First-principles data

Q: What does r2SCAN+rVV10 with HSE06 band edges give for Fe on Zn's site in CsTbZnSe3 (Cmcm)?
A: The number of unpaired electrons per defect of charge +1 is 5, the number of unpaired electrons per defect of charge 0 is 4 and the number of unpaired electrons per defect of charge -1 is 3.

Q: What does r2SCAN with HSE06 band edges give for the point defect F(Se) in Be5Te3Se2 (I-4m2)?
A: The number of unpaired electrons per defect of charge +1 is 0.00, the number of unpaired electrons per defect of charge 0 is 1 and the number of unpaired electrons per defect of charge -1 is 0.00.

Q: What does r2SCAN with HSE06 band edges give for the point defect N(O) in Lu2WO6 (P2_12_12_1) (site 4a at 0.18 0.64 0.82) (remark: further charges may be stable)?
A: The number of unpaired electrons per defect of charge +3 is 2, the number of unpaired electrons per defect of charge +2 is 1, the number of unpaired electrons per defect of charge +1 is 0.00, the number of unpaired electrons per defect of charge 0 is 1 and the number of unpaired electrons per defect of charge -1 is 0.00.

Task: estimate the r2SCAN with HSE06 band edges result for the point defect v(O) in Sr2NdTaO6 (P2_1/c) (site 4e at 0.18 0.04 0.27) (remark: further charges may be stable).
Answer: number of unpaired electrons per defect of charge +2 0.00, number of unpaired electrons per defect of charge +1 1 and number of unpaired electrons per defect of charge 0 0.00

Q: What does r2SCAN with HSE06 band edges give for the point defect Mn(Ge) in monoclinic CaGe2O5 (site 4e at 0 0.69 0.25)?
A: The number of unpaired electrons per defect of charge +2 is 1, the number of unpaired electrons per defect of charge +1 is 2, the number of unpaired electrons per defect of charge 0 is 3, the number of unpaired electrons per defect of charge -1 is 4 and the number of unpaired electrons per defect of charge -2 is 5.

Task: estimate the r2SCAN+rVV10 with HSE06 band edges result for the point defect Mg(In) in InAsSe3 (C2/m) (remark: further charges may be stable).
Answer: number of unpaired electrons per defect of charge 0 1 and number of unpaired electrons per defect of charge -1 0.00

Task: estimate the r2SCAN with HSE06 band edges result for Ce on Li's site in Rb2Li2SiO4 (P-1) (site 2i at 0.2 0.59 0.42).
Answer: number of unpaired electrons per defect of charge +3 0.00, number of unpaired electrons per defect of charge +2 1 and number of unpaired electrons per defect of charge +1 2

Task: estimate the r2SCAN with HSE06 band edges result for the point defect Pt(i) in MgPdPt2O6 (Cmmm) (remark: further charges may be stable).
Answer: number of unpaired electrons per defect of charge +2 0.00 and number of unpaired electrons per defect of charge +1 1

Task: estimate the r2SCAN with HSE06 band edges result for the point defect Ga(Sr) in paracelsian-type SrGa2Si2O8.
Answer: number of unpaired electrons per defect of charge +1 0.00, number of unpaired electrons per defect of charge 0 1 and number of unpaired electrons per defect of charge -1 0.00

Q: What does r2SCAN with HSE06 band edges give for Co on Mg's site in MgIn2S4 (Fd-3m)?
A: The number of unpaired electrons per defect of charge +2 is 5, the number of unpaired electrons per defect of charge +1 is 4, the number of unpaired electrons per defect of charge 0 is 3 and the number of unpaired electrons per defect of charge -1 is 2.

Task: estimate the r2SCAN with HSE06 band edges result for the point defect Mg(Al) in Sr2Al2O5 (Ima2) (site 4a at 0 0 0.5) (remark: further charges may be stable; Its formation energy is below zero at every Fermi level, so either the crystal takes up this defect in bulk, or a competing phase that would limit it isn't listed).
Answer: number of unpaired electrons per defect of charge 0 1 and number of unpaired electrons per defect of charge -1 0.00

Task: estimate the r2SCAN with HSE06 band edges result for the point defect v(Pb) in Pb4O(BO3)(PO4) (P2_1/c) (site 4e at 0.27 0.51 0.77) (remark: further charges may be stable).
Answer: number of unpaired electrons per defect of charge 0 0.00, number of unpaired electrons per defect of charge -2 0.00 and number of unpaired electrons per defect of charge -3 1

Q: What does r2SCAN with HSE06 band edges give for As on Se's site in Cu3PSe4 (I-42m)?
A: The number of unpaired electrons per defect of charge 0 is 1 and the number of unpaired electrons per defect of charge -1 is 0.00.

Task: estimate the r2SCAN+rVV10 with HSE06 band edges result for As vacancy in RbGe3As3 (Pnma) (site 4c at 0.12 0.25 0.42) (remark: further charges may be stable).
Answer: number of unpaired electrons per defect of charge +1 0.00 and number of unpaired electrons per defect of charge 0 1

Q: What does r2SCAN with HSE06 band edges give for the point defect Mo(In) in Bi3InMo2O12 (C2/c)?
A: The number of unpaired electrons per defect of charge +3 is 0.00, the number of unpaired electrons per defect of charge +2 is 1, the number of unpaired electrons per defect of charge +1 is 2 and the number of unpaired electrons per defect of charge 0 is 3.

Task: estimate the r2SCAN with HSE06 band edges result for the point defect S(i) in MgZn3S4 (I-42m).
Answer: number of unpaired electrons per defect of charge +2 0.00, number of unpaired electrons per defect of charge +1 1, number of unpaired electrons per defect of charge 0 0.00 and number of unpaired electrons per defect of charge -2 0.00

Q: What does r2SCAN with HSE06 band edges give for the point defect O(i) in HgCdO2 (R-3m) (remark: further charges may be stable)?
A: The number of unpaired electrons per defect of charge 0 is 0.00, the number of unpaired electrons per defect of charge -1 is 1 and the number of unpaired electrons per defect of charge -2 is 0.00.

Q: What does r2SCAN with HSE06 band edges give for the point defect Nb(i) in baddeleyite-type niobium oxynitride (remark: further charges may be stable)?
A: The number of unpaired electrons per defect of charge +5 is 0.00, the number of unpaired electrons per defect of charge +4 is 1, the number of unpaired electrons per defect of charge +3 is 0.00, the number of unpaired electrons per defect of charge +2 is 1 and the number of unpaired electrons per defect of charge +1 is 0.00.

Q: What does r2SCAN with HSE06 band edges give for the point defect v(Pb) in octalithium plumbate (R-3) (remark: further charges may be stable)?
A: The number of unpaired electrons per defect of charge -2 is 2, the number of unpaired electrons per defect of charge -3 is 1 and the number of unpaired electrons per defect of charge -4 is 0.00.

Task: estimate the r2SCAN with HSE06 band edges result for interstitial Si in BaSiN2 (Cmce) (remark: further charges may be stable).
Answer: number of unpaired electrons per defect of charge +4 0.00, number of unpaired electrons per defect of charge +3 1, number of unpaired electrons per defect of charge +2 0.00, number of unpaired electrons per defect of charge +1 1 and number of unpaired electrons per defect of charge 0 0.00

Task: estimate the r2SCAN with HSE06 band edges result for the point defect Si(As) in AgSnO(AsO4) (C2/c) (remark: further charges may be stable).
Answer: number of unpaired electrons per defect of charge 0 1 and number of unpaired electrons per defect of charge -1 0.00

Q: What does r2SCAN with HSE06 band edges give for the point defect Nb(Zr) in wurtsalt ZnZrN2 (remark: further charges may be stable)?
A: The number of unpaired electrons per defect of charge +1 is 0.00, the number of unpaired electrons per defect of charge 0 is 1 and the number of unpaired electrons per defect of charge -1 is 2.

Task: estimate the r2SCAN with HSE06 band edges result for the point defect Cl(S) in CdBeS2 (Pna2_1) (site 4a at 0.05 0.6 0.66).
Answer: number of unpaired electrons per defect of charge +1 0.00, number of unpaired electrons per defect of charge 0 1 and number of unpaired electrons per defect of charge -1 0.00

Q: What does r2SCAN with HSE06 band edges give for Sr on Y's site in SrY2Si3O10 (P-1) (site 2i at 0.36 0.75 0.99) (remark: further charges may be stable)?
A: The number of unpaired electrons per defect of charge 0 is 1 and the number of unpaired electrons per defect of charge -1 is 0.00.

Q: What does r2SCAN with HSE06 band edges give for Cr on Sc's site in ScAl7N8 (Cm)?
A: The number of unpaired electrons per defect of charge +3 is 0.00, the number of unpaired electrons per defect of charge +2 is 1, the number of unpaired electrons per defect of charge +1 is 2, the number of unpaired electrons per defect of charge 0 is 3, the number of unpaired electrons per defect of charge -1 is 4 and the number of unpaired electrons per defect of charge -2 is 5.

Q: What does r2SCAN with HSE06 band edges give for the point defect Sb(Ge) in BaCu2GeS4 (P3_121)?
A: The number of unpaired electrons per defect of charge +1 is 0.00, the number of unpaired electrons per defect of charge 0 is 1 and the number of unpaired electrons per defect of charge -1 is 0.00.

Task: estimate the r2SCAN+rVV10 with HSE06 band edges result for the point defect Te(I) in SiS2-type beryllium iodide.
Answer: number of unpaired electrons per defect of charge +1 0.00, number of unpaired electrons per defect of charge 0 1 and number of unpaired electrons per defect of charge -1 0.00

Task: estimate the r2SCAN+rVV10 with HSE06 band edges result for the point defect Se(Si) in Ba2SiSe4 (P2_1/m) (remark: further charges may be stable).
Answer: number of unpaired electrons per defect of charge +2 0.00, number of unpaired electrons per defect of charge +1 1, number of unpaired electrons per defect of charge 0 0.00, number of unpaired electrons per defect of charge -2 0.00 and number of unpaired electrons per defect of charge -4 0.00

Task: estimate the r2SCAN with HSE06 band edges result for P on S's site in AgBS2 (R3c) (site 18b at 0.13 0.02 0.12) (remark: further charges may be stable).
Answer: number of unpaired electrons per defect of charge 0 1 and number of unpaired electrons per defect of charge -1 0.00

Task: estimate the r2SCAN+rVV10 with HSE06 band edges result for the point defect v(O) in C10H6N2O4 (P-1) (site 2i at 0.29 0.43 0.92) (remark: Its formation energy is below zero at every Fermi level, so either the crystal takes up this defect in bulk, or a competing phase that would limit it isn't listed).
Answer: number of unpaired electrons per defect of charge +1 1 and number of unpaired electrons per defect of charge 0 0.00

Q: What does r2SCAN with HSE06 band edges give for the point defect Li(Hg) in defect chalcopyrite HgAl2Se4 (remark: further charges may be stable)?
A: The number of unpaired electrons per defect of charge 0 is 1 and the number of unpaired electrons per defect of charge -1 is 0.00.

Task: estimate the r2SCAN with HSE06 band edges result for the point defect v(O) in Sr7Zr(BO3)6 (R-3) (site 18f at 0.01 0.74 0.8).
Answer: number of unpaired electrons per defect of charge +2 0.00, number of unpaired electrons per defect of charge +1 1, number of unpaired electrons per defect of charge 0 0.00 and number of unpaired electrons per defect of charge -1 1